{"formula": "Mg6NiO8", "sg": "No. 225", "xc": "r2SCAN, harmonic", "ratio of the lowest phonon gap's upper edge to its lower (1 if there is no gap) by r2SCAN": 1, "zero-point energy by r2SCAN [meV per atom]": 77.7, "vibrational entropy at 298 K by r2SCAN [J/(mol K)]": 195}
{"formula": "YCoGe3", "sg": "No. 65", "xc": "r2SCAN", "energy above hull [meV/atom]": 0.0, "cohesive energy [eV/atom]": 4.60, "states at Fermi level [per eV per atom]": 0.51, "unenhanced Sommerfeld coefficient [mJ/(mol K²)]": 5.95, "density [g/cm³]": 6.80}
{"formula": "Co4Ni3Cu", "sg": "No. 10", "xc": "PBEsol+DMFT", "electronic heat capacity coefficient γ [mJ/(mol K²)]": 141.12}
{"formula": "Ta2RhPd6", "sg": "No. 12", "xc": "r2SCAN", "energy above hull [meV/atom]": 56, "cohesive energy [eV/atom]": 5.53, "states at Fermi level [per eV per atom]": 0.50, "unenhanced Sommerfeld coefficient [mJ/(mol K²)]": 10.53, "density [g/cm³]": 13.41, "formation energy with spin-orbit coupling [eV/atom]": -0.423}
{"formula": "L12 TiPd3", "sg": "No. 221", "xc": "r2SCAN", "vibrational entropy (50 K) [J/(mol K)]": 10.8, "vibrational entropy (100 K) [J/(mol K)]": 43.6, "vibrational entropy (200 K) [J/(mol K)]": 98.8, "vibrational entropy (298 K) [J/(mol K)]": 135.6, "vibrational entropy (600 K) [J/(mol K)]": 203.6, "vibrational entropy (1000 K) [J/(mol K)]": 254.0}
{"formula": "Cu4Au11Zn9", "sg": "No. 65", "xc": "r2SCAN", "energy above hull [meV/atom]": 30, "cohesive energy [eV/atom]": 2.93, "states at Fermi level [per eV per atom]": 0.25, "unenhanced Sommerfeld coefficient [mJ/(mol K²)]": 14.2, "density [g/cm³]": 13.64, "formation energy with spin-orbit coupling [eV/atom]": -0.166}
{"formula": "LaMg4Zn8", "sg": "No. 139", "xc": "r2SCAN", "energy above hull [meV/atom]": 0.0, "cohesive energy [eV/atom]": 1.97, "states at Fermi level [per eV per atom]": 0.23, "unenhanced Sommerfeld coefficient [mJ/(mol K²)]": 7.2, "density [g/cm³]": 5.52}
{"formula": "Rh6SnSb", "sg": "No. 225", "xc": "r2SCAN", "energy above hull [meV/atom]": 33, "cohesive energy [eV/atom]": 5.06, "states at Fermi level [per eV per atom]": 0.81, "unenhanced Sommerfeld coefficient [mJ/(mol K²)]": 15.20, "density [g/cm³]": 11.78, "formation energy with spin-orbit coupling [eV/atom]": -0.246}
{"formula": "Eu2VO4", "sg": "No. 139", "xc": "r2SCAN", "energy above hull [meV/atom]": 0.0, "cohesive energy [eV/atom]": 6.04, "states at Fermi level [per eV per atom]": 1.00, "unenhanced Sommerfeld coefficient [mJ/(mol K²)]": 16.45, "density [g/cm³]": 7.75}
{"formula": "ordered Cu4Se0.5S2.5", "sg": "No. 216", "xc": "r2SCAN", "energy above hull [meV/atom]": 65, "cohesive energy [eV/atom]": 3.66, "states at Fermi level [per eV per atom]": 0.26, "unenhanced Sommerfeld coefficient [mJ/(mol K²)]": 4.34, "density [g/cm³]": 5.34}
{"formula": "EuRu2Si2", "sg": "I4/mmm", "xc": "r2SCAN", "isochoric heat capacity (50 K) [J/(mol K)]": 27.0, "isochoric heat capacity (100 K) [J/(mol K)]": 61.5, "isochoric heat capacity (200 K) [J/(mol K)]": 97.5, "isochoric heat capacity (298 K) [J/(mol K)]": 110.5, "isochoric heat capacity (600 K) [J/(mol K)]": 121.0, "isochoric heat capacity (1000 K) [J/(mol K)]": 123.5}
{"formula": "Ag2Zn3Al3", "sg": "No. 155", "xc": "r2SCAN", "energy above hull [meV/atom]": 46, "cohesive energy [eV/atom]": 2.60, "states at Fermi level [per eV per atom]": 0.19, "unenhanced Sommerfeld coefficient [mJ/(mol K²)]": 3.52, "density [g/cm³]": 6.47}